DFT results

[Stillinger-Weber (force field)] Cd6 S9 Se2 Te1 Zn6 (space group P31m): G_VRH = 37.33 GPa, VRH Young's modulus = 95.73 GPa, highest zone-center phonon frequency of the computed cell = 440.2 cm^-1, ΔH_mix relative to Cd2Zn2S3Se (P3m1) and Cd2Zn2S3Te (P3m1) = -0.298 meV atom⁻¹, Voigt-Reuss-Hill Poisson ratio ν_VRH = 0.282, aggregate compressional wave velocity VP = 5.036 km/s
[SevenNet-0 (machine-learned potential)] Ti2Rh2Co2ZnAl (space group P-4m2): G_VRH = 30.05 GPa, VRH Young's modulus = 85.41 GPa, elastic stiffness c11 = 248.4 GPa, elastic stiffness c12 = 119.9 GPa, elastic stiffness c13 = 173.5 GPa, elastic stiffness c33 = 192.3 GPa
[PET-MAD-S 1.6+D3(BJ) (machine-learned potential)] F1 H3 K2 Mg1 (space group Immm): G_VRH = 25.23 GPa, VRH Young's modulus = 59.27 GPa, Voigt-Reuss-Hill Poisson ratio ν_VRH = 0.174, aggregate compressional wave velocity VP = 5.709 km/s, isotropic aggregate VS = 3.585 km/s, elastic Debye temperature θD = 476.0 K
[MACE-MPA-0 (machine-learned potential)] Cd1 Ce1 Cu2 (space group P6_3/mmc): G_VRH = 27.17 GPa, VRH Young's modulus = 71.16 GPa, elastic stiffness c11 = 97.94 GPa, elastic stiffness c12 = 46.53 GPa, elastic stiffness c13 = 42.28 GPa, elastic stiffness c33 = 102.4 GPa
[PBEsol] K2 O6 Te1 Zr1 (space group Fm-3m): G_VRH = 109.4 GPa, VRH Young's modulus = 268.3 GPa, elastic stiffness c11 = 363.2 GPa, elastic stiffness c12 = 63.83 GPa, elastic stiffness c44 = 88.47 GPa
[PET-MAD-S 1.6 (machine-learned potential)] Al1 C4 Mo6 Ru1 (space group P-6m2): G_VRH = 98.14 GPa, VRH Young's modulus = 260.4 GPa, elastic stiffness c11 = 351.1 GPa, elastic stiffness c12 = 155.1 GPa, elastic stiffness c13 = 211.1 GPa, elastic stiffness c33 = 437.9 GPa
[PET-OMAD-S (machine-learned potential)] Hf1 In3 Zr2 (space group P4/mmm): G_VRH = 47.10 GPa, VRH Young's modulus = 122.0 GPa, elastic stiffness c11 = 154.4 GPa, elastic stiffness c12 = 64.78 GPa, elastic stiffness c13 = 77.47 GPa, elastic stiffness c33 = 141.9 GPa
[PBEsol] AuCuGa2Te2Se2 (space group C2): G_VRH = 21.77 GPa, VRH Young's modulus = 58.32 GPa, highest zone-center phonon frequency of the computed cell = 233.6 cm^-1, ΔH_mix relative to AuCuGa2Te4 (I-42m) and AuCuGa2Se4 (I-42m) = 9.282 meV atom⁻¹, Voigt-Reuss-Hill Poisson ratio ν_VRH = 0.340, aggregate compressional wave velocity VP = 3.670 km/s